Computed values

TlGeS2 (space group Pnma) was studied in r2SCAN+rVV10, where its cell volume V (Z = 8) equals 811.8 Å³.
Within DFT-r2SCAN, Ta₃NbN₄O₄ (space group Cm) is found to have a unit cell volume of 323.0 Å³ and a number of formula units Z of 2.